AgInBi2 (P4/mmm) / r²SCAN+rVV10 / occupied Bi 6s band center relative to the Fermi level: -10.93 eV / 6p-projected electron count per Bi site in the occupied bands: 3.2 / occupied Bi 6p band center relative to the Fermi level: -3.11 eV